Computed values

According to r²SCAN shifted to the HSE06 gap, RhPO4 (space group Imma) has an optical absorption edge at 1 μm⁻¹ (direct transitions only) of 3.25 eV, a theoretical absorption onset relative to the band gap of 0.11 eV, an optical absorption edge at 10 μm⁻¹ (direct transitions only) of 3.80 eV, a direct-transition absorption coefficient α(589 nm) of 0.00 per μm and an ideal solar conversion efficiency of a 0.5 micron thick PV cell without phonon-assisted absorption of 2.5 %.